First-principles data

KNa5B6O12 (C2), element: Na by a learned potential, harmonic, on a structure that the potential relaxed and DFT didn't → ω_upper/ω_lower of the lowest phonon gap (MLIP, 1 if none) 1.23, vibrational zero-point energy calculated with a machine learning force field 98.1 meV per atom, vibrational entropy at 298 K from a machine-learning potential 451 J/(mol K), Na phonon band center (MLIP) 165 cm-1